Calculated properties

RuAs2O6 in P4_2/mnm; r2SCAN meta-GGA (remark: the magnetic order is undecided); total spin moment 0.00 μB/formula unit
NbTeCl in C2/m; r²SCAN+D4; total spin moment 0.00 μB/formula unit
FeNi5O8 in R-3m; r2SCAN meta-GGA (remark: another spin order may be lower); total spin moment 4.00 μB/formula unit
BaSrCaRuO6 in F-43m; r²SCAN+rVV10 (remark: not the ground state); total spin moment 2.0 μB/formula unit
NaLiV2O6 in C2/c; r2SCAN meta-GGA; total spin moment 0.00 μB/formula unit
Li4(OH)3Br in P21/m; HSE06 hybrid DFT; total spin moment 0.00 μB/formula unit
Ba4PtTi3O12 in R-3m; r2SCAN meta-GGA; total spin moment 0.00 μB/formula unit
LiZnInWN4 in Pc; HSE06 hybrid DFT; total spin moment 0.00 μB/formula unit
Li3Cd in I4/mmm; r2SCAN meta-GGA; total spin moment 0.00 μB/formula unit
Ta2BS2 in R-3m; DFT (PBEsol); total spin moment 0.00 μB/formula unit
HfTaMoTc in F-43m; r2SCAN meta-GGA; total spin moment 0.00 μB/formula unit
U3Pd2PtIn3 in P-6; r2SCAN meta-GGA (remark: another spin order may be lower); total spin moment 7.84 μB/formula unit